Computed values

monoclinic Ru2Co5 (C2/m) by N12 (remark: another spin order may be lower) => total spin moment 2.10 μB/formula unit
trigonal CoMn2Si3 (P3) by r²SCAN (remark: the magnetic order is undecided) => net moment 4.06 μB/formula unit